DFT results

orthorhombic Sn$_3$O$_4$ (space group Pbam, #55) | DFT (r2SCAN) | unit-cell volume 231.6 Å³ | number of atoms in the cell 14 | volume per atom 16.54 Å³